DFT results

formula & symmetry & theory & result \\
\hline
NiPt2 & Pnma & DFT (r2SCAN) & theoretical density 17.74 g/cm3; decomposition energy (negative if stable) 23 meV atom⁻¹; cohesive energy 5.44 eV/atom; electronic density of states at the Fermi level N(E_F) 0.89 per eV per atom \\
CsAcNb2O7 & P4/mmm & DFT (r2SCAN) & compression modulus 83 GPa \\